DFT-PBEsol gives Ta3CN2 [P-6m2] a unit-cell volume of 131.0 Å³, a number of atoms in the cell of 12 and a volume per atom of 10.92 Å³.

PET-MAD-S 1.6 (machine-learned potential) gives TaNb3As2P2 [Cm] a unit-cell volume (16 atoms) of 267.5 Å³ and a volume per atom of 16.72 Å³.

PET-OMat-S (machine-learned potential) predicts that MnCdZn2O4 [P3m1] has a unit-cell volume (Z = 1) of 111.7 Å³ and a volume per atom of 13.96 Å³.

MS0 predicts that ZnLaNi2As2 [P-3m1] has a unit-cell volume (Z = 1) of 98.66 Å³.

DFT-r2SCAN gives CeMn2Ge4O12 [P4/nbm] a unit-cell volume (38 atoms) of 473.9 Å³ and a volume per atom of 12.47 Å³.

DFT-HSE06 predicts that Li24Nb7SbO32 [R3m] has a unit-cell volume (hexagonal axes) of 1778 Å³ and a number of formula units Z of 3.

DFT-r2SCAN predicts that Yb3Pd4 [R-3] has a unit-cell volume (hexagonal axes, Z = 6) of 842.9 Å³ and a volume per atom of 20.07 Å³.

DFT-HSE06 gives Cu4C4N4SeS3 [Cm] a unit-cell volume of 595.0 Å³ and a number of formula units Z of 2.